compound & space group & theory & remark & result \\
\hline
monoclinic iridium ditelluride & C2 & r2SCAN+rVV10 & - & states at the Fermi level 0.25 per eV per atom \\
rhombohedral CrMo$_{7}$S$_{14}$ & R3 & r2SCAN+rVV10 & - & magnetic moment 0.00 μB per atom \\
P4/mmm BaNb4O6(001) on P6/mmm BaAg5(0001) & - & r2SCAN+rVV10 & - & work of separation 1.56 J/m²; shortest distance across 2.71 Å; contact potential 0.144 eV \\
cubic thulium bismuthide(100) surface & Fm$\bar{3}$m & r2SCAN & - & surface energy 0.56 J/m² \\
N-terminated TaN(11$\bar{2}$1) (ε-TaN type)/TiN(001) interface & - & r2SCAN+rVV10 & - & work of separation 2.13 J/m²; work of adhesion (at most twice the metal's surface energy) 2.13 J/m²; contact angle 79 degrees; spacing 1.78 Å \\
InP(110)/HfS$_{3}$(001) stack & - & r2SCAN+rVV10 with HSE06 band edges & - & valence offset (film less substrate) 1.12 eV; conduction offset (film less substrate) 0.57 eV \\
amorphous Hf41Si32Al27 oxide & - & r2SCAN+rVV10 & a learned potential made the glass & harmonic heat capacity (500 K) 0.504 J/(g K); harmonic heat capacity (600 K) 0.529 J/(g K) \\
monolayer PtTeS stacked on monolayer PdS$_{2}$ & - & r2SCAN+rVV10 with HSE06 band edges & - & electron barrier from the lower sheet into the upper -1.06 eV \\